Calculated properties

| crystal | space group | case | functional | result |
|---|---|---|---|---|
| huntite-type CeFe3(BO3)4 | - | - | r2SCAN+U shifted to the HSE06 gap | real part of the refractive index at 589 nm with the electric field perpendicular to c 2.00; n_c(589 nm) 1.96 |
| NbNi3 | Pmmn | +1% uniaxial strain along [010] | PET-OMAD-S (machine-learned potential) | E_strain 0.953 meV/atom; uniaxial normal stress (compression negative) 2.575 GPa |
| MgCd2O3 | Cc | - | r²SCAN | Pugh ratio (K/G) 4.37; longitudinal wave speed c_L 5.09 km/s; shear-wave speed c_s 2.13 km/s; average speed of sound 2.41 km/s; characteristic Debye temperature Θ 294 K; minimum phonon thermal conductivity 0.87 W/m·K |
| La3Ga2Si | Pnma | - | r²SCAN | average La Bader charge 1.21 e; average Ga Bader charge -1.21 e; average Si Bader charge -1.22 e |